Computed values

- BiCuO2 [P21/m]: r2SCAN+rVV10 electron band mass 0.44 mₑ
- Bi<sub>2</sub>TiHf<sub>3</sub>As<sub>2</sub> [No. 156]: optB88-vdW calculated band gap E<sub>g</sub> 0.00 eV
- Cs2Hg2GeBr4 [I4/mmm]: r2SCAN+rVV10 per-atom electron population of the occupied Cs(5p) states 6.0, Cs 5p-band center vs. VBM (occupied states) -8.35 eV, per-atom electron population of the occupied Hg(5d) states 10, Hg 5d-band center vs. VBM (occupied states) -6.41 eV, per-atom electron population of the occupied Ge(4s) states 1.9, Ge 4s-band center vs. VBM (occupied states) -7.31 eV
- CuFeAlO4 [C2221]: r2SCAN+U calculated lowest direct bandgap 2.08 eV
- Al<sub>2</sub>Pd<sub>5</sub>U(114) surface [No. 139]: r2SCAN electron work function 4.22 eV
- Fe<sub>4</sub>C [No. 65]: r2SCAN anisotropy field μ0H_A (self-consistent r2SCAN) 0.5 T, self-consistent r2SCAN magnetic hardness parameter 0.32, self-consistent r2SCAN energy-product limit 613 kJ/m³, r2SCAN saturation magnetization μ_0M_s 2.15 T
- TiAsTe(011) surface [No. 71]: r2SCAN+rVV10 electron work function 4.99 eV
- C<sub>14</sub>H<sub>20</sub>O<sub>3</sub> [No. 2]: r2SCAN+rVV10 E_above_hull 174 meV per atom, crystal binding energy relative to isolated atoms 4.62 eV per atom, crystal density 1.31 g/cm3
- BiBa<sub>5</sub>At<sub>5</sub> [No. 12]: r2SCAN+rVV10 per-atom electron population of the occupied At(6p) states 5.7, normalized first moment of the occupied At 6p projected density of states about E<sub>F</sub> -4.95 eV
- Ag2P3O9 [P63/mcm]: r2SCAN (remark: In frozen waves, with the same functional and other k-points, the mode nearest to the one at 81i cm⁻¹ lies at 66i, so that frequency is doubtful; In frozen waves, with the same functional and other k-points, the mode nearest to the one at 33i cm⁻¹ lies at 23i, so that frequency is doubtful) percent expansion of the a axis for 1% volume expansion 0.23, percent expansion of the c axis for 1% volume expansion 0.54
- AlZnRhHf [No. 216]: r2SCAN average interband dielectric loss factor ε″ over the 800–2500 nm band 24
- Ir (111) coating on orthorhombic perovskite-structured CaTiO<sub>3</sub> (001): r2SCAN+rVV10 with HSE06 band edges n-SBH 0.620 eV
- diyttrium triselenide [No. 12], -3% biaxial strain in the (001) plane: PBEsol (remark: without LO-TO splitting) ω<sub>max</sub>(Γ) 233 cm⁻¹
- ZrCrSc<sub>2</sub>S<sub>6</sub> [No. 146]: r2SCAN Fermi-level density of states 0.30 per eV per atom
- RbCr5S8 [C2/m], +1.5% biaxial strain in the (001) plane: revTPSS maximum site-projected spin moment 2.981 Bohr magnetons
- Li5TaO5 [C2/c], electrons: HSE06 with spin–orbit coupling Seebeck coefficient α for a doping density of 1e+18/cm³ at 300 K -457 μV K⁻¹, Seebeck coefficient α for a doping density of 1e+19/cm³ at 300 K -262 μV K⁻¹, Seebeck coefficient α for a doping density of 1e+20/cm³ at 300 K -98 μV K⁻¹, Seebeck coefficient α for a doping density of 1e+21/cm³ at 300 K -22 μV K⁻¹
- AgYbGdS<sub>3</sub> [No. 12]: r2SCAN avg. Bader charge (Ag) 0.34 e, avg. Bader charge (Gd) 1.87 e, avg. Bader charge (Yb) 1.62 e, avg. Bader charge (S) -1.27 e
- Cd3Zn2Sn [P4/mmm]: optB86b-vdW (remark: doubtful: it includes the strain energy of another functional's geometry) formation energy per atom 0.08 eV per atom
- Pu<sub>2</sub>InTl<sub>3</sub>Te<sub>6</sub> [No. 12]: r2SCAN+rVV10 Te 5p-band center vs. VBM (occupied states) -2.15 eV
- TaZrSb [No. 139]: r2SCAN CIELAB lightness L* 78, a* value 1, colour coordinate b* 4, C* (CIELAB color) 4
- P-62m TaN(10-10) on C2/m Sc2Si2O7(110): r2SCAN+rVV10 (remark: this method failed a lab check: work of separation) work of separation (WoS) 2.65 J m⁻²
- Pb<sub>3</sub>Yb [No. 221]: BLYP DOS within ~0.2 eV of E<sub>F</sub> 0.341 states/eV per atom
- MgZn2SSe2 [Imm2], As substituting for Se (next to 4 Zn), 1 in 10: HSE06 (remark: doubtful: it includes the strain energy of another functional's geometry) substitutional energy 2.54 eV
- Ba<sub>3</sub>GeO [No. 221]: LDA min. optical phonon freq. at Γ (imag. as negative) 16.06 cm⁻¹
- PdNi<sub>3</sub>O<sub>6</sub> [No. 146]: r2SCAN+U avg. Bader charge (Ni) 1.43 e, avg. Bader charge (Pd) 1.50 e, avg. Bader charge (O) -0.97 e
- Pd<sub>12</sub>Mg<sub>3</sub>Sb [No. 123]: r2SCAN Fermi-level density of states 0.74 per eV per atom
- GaPtNi [No. 194]: r2SCAN Fermi-level density of states 0.30 per eV per atom
- CsCl-type RhIn [Pm-3m], (111) surface, ending in half a plane of Rh over In: r2SCAN specific surface energy 1.46 J m⁻²
- CaAl2Si2-type Cd<sub>2</sub>BaAs<sub>2</sub> [No. 164], hydrogen at an interstitial site: HSE06 ε(-/+) − E<sub>v</sub> 0.63 eV, E<sub>c</sub> − ε(-/+) 0.36 eV
- zirconium monosulfide [No. 129], at 300 K: r2SCAN (remark: metallic, and in good metals electrons carry most of the heat; the lattice part leaves out scattering by electrons, so may be too high) lattice component of thermal conductivity (κ<sub>l</sub>) 6.0 W/mK, monoisotopic lattice thermal conductivity 6.2 W/mK, κ<sub>L</sub> at 100 nm grain size 5.2 W/mK, thermal diffusivity due to phonons 2.9 mm²/s, volumetric heat capacity at constant volume 2.10 MJ/(m³ K), heat-capacity-weighted anharmonic linewidth-to-frequency ratio in percent 2.2
- Pd<sub>2</sub>LaBaAs<sub>2</sub> [No. 164]: PET-OMat-S (machine-learned potential) formation energy per atom -1.12 eV per atom
- AlYSc<sub>2</sub>O<sub>6</sub> [No. 148]: r2SCAN formation energy per atom -3.62 eV per atom